{"compound": "IrCrF6", "space_group": "R-3", "system": "at 600 K", "method": "r²SCAN+U", "κL along a [W/(m·K)]": 7.0, "b-direction phonon thermal conductivity kph [W/(m·K)]": 7.0, "lattice part of the thermal conductivity along c [W/(m·K)]": 9.6}
{"compound": "Be2ZnS3", "space_group": "Fdd2", "system": "F-for-S substitution, site 16b at 0.02 0.42 0.62, in the growth that favours it most", "method": "r²SCAN with HSE06 band edges", "charge-state +1 formation energy (EF at the VB maximum) [eV]": -0.33, "charge-state 0 formation energy (EF at the VB maximum) [eV]": 2.52, "charge-state -1 formation energy (EF at the VB maximum) [eV]": 5.05}
{"compound": "rhombohedral Sb", "space_group": "R-3m", "system": "Sn in dilute solid solution", "method": "r²SCAN+rVV10", "remark": "it replaces Sb", "impurity solution energy relative to its pure element [eV]": -0.08, "enthalpy of dissolution per solute atom at saturation [eV]": -0.06, "volume difference relative to the pure host [Å³ per solute atom]": -4.5}
{"compound": "Ru2LaSiAs", "space_group": "I4mm", "method": "LDA", "density of states within about 0.2 eV of the Fermi energy [states/eV per atom]": 0.457}
{"compound": "CaMn2ZrO6", "space_group": "R3", "method": "r²SCAN+U", "bulk modulus B0 [GPa]": 144}
{"compound": "Y2NO", "space_group": "R-3m", "method": "HSE06", "theoretical energy band gap [eV]": 0.0}
{"compound": "InPTe4", "space_group": "P-42c", "method": "r²SCAN+rVV10", "principal component of the electric field gradient at the indium site [×10²¹ V/m²]": -6.02, "EFG asymmetry parameter η at the In site": 0.51, "magnitude of the In quadrupole coupling constant [MHz]": 112, "highest ν_NQR(In) [MHz]": 18.3, "principal component of the electric field gradient at the phosphorus site [×10²¹ V/m²]": 0.46, "EFG asymmetry parameter η at the P site": 0.74}
{"compound": "Im-3m W(111) on P63/m Ca5P3O12F(0001)", "method": "r²SCAN+rVV10", "shortest film–substrate distance [Å]": 2.10, "interface dipole barrier [eV]": 1.71}